First-principles data

Crystal  Symmetry  System  Theory  Surface energy relative to the bulk and H2 molecules [J/m²]
monoclinic GeSi₅  P2₁/m  (010) surface plane, slab thickness 3.9 Å, H-passivated  r2SCAN+rVV10  0.252